## CoYSi in Pnma, orthorhombic
r2SCAN results
unit cell volume (Z = 4): 201.5 Å³

## MoPtAu in Cmmm
LDA results
unit cell volume: 184.0 Å³
number of atoms in the cell: 12

## Al₂Ga₃As₄Sb in R3m, rhombohedral
HSE03 results
unit cell volume (hexagonal axes): 725.3 Å³
number of atoms in the cell: 30

## Pb3ZrTi2O9 in Pm
PBEsol results
conventional cell volume (Z = 1): 197.4 Å³